Simulation summary

With r2SCANh, we obtain for fcc Pt a volume of the conventional unit cell (4 atoms) of 60.96 Å³.